Computed values

* Co2O(PO4) (I41/amd): r2SCAN+U magnetization M 0.0 μB per atom
* monoclinic PuRb2O2Br4 (C2/m): hybrid DFT (HSE06) magnetization M 0.2 μB per atom
* Fe11CoB24 (Cmc21): DFT (r2SCAN) magnetization M 0.0 μB per atom
* monoclinic SnCN2 (Cm): r2SCAN+rVV10 magnetization M 0.0 μB per atom
* hexagonal V2Se3Te (P-6m2): DFT (LDA) magnetization M 0.2 μB per atom
* Rh3Cu5 (Cmmm): DFT (r2SCAN) magnetization M 0.3 μB per atom
* tetragonal Al8Cr4Yb (I4/mmm): DFT (r2SCAN) magnetization M 0.0 μB per atom
* monoclinic CrZnP2O7 (P21/c): r2SCAN+U (remark: the magnetic order is undecided) magnetization M 0.0 μB per atom
* MnAu14Zn (Amm2): DFT (r2SCAN) magnetization M 0.0 μB per atom
* tetragonal Ir2FeHf3 (P4/mmm), +2.4% biaxial strain in (001), no Poisson relaxation: SOGGA (remark: doubtful) magnetization M 0.1 μB per atom
* monoclinic W4Gd2O15 (P21/c): DFT (r2SCAN) magnetization M 0.0 μB per atom
* trigonal W3SiN6 (P-31m): DFT (r2SCAN) magnetization M 0.0 μB per atom
* monoclinic Zn3Cr2Ti4C3 (C2/c): DFT (r2SCAN) magnetization M 0.0 μB per atom
* BiMnSe2I (C2/m): r2SCAN+rVV10 magnetization M 0.0 μB per atom
* orthorhombic W6TaMnSe16 (Amm2): r2SCAN+rVV10 magnetization M 0.0 μB per atom
* monoclinic In4La3Li2 (C2/m): DFT (r2SCAN) magnetization M 0.0 μB per atom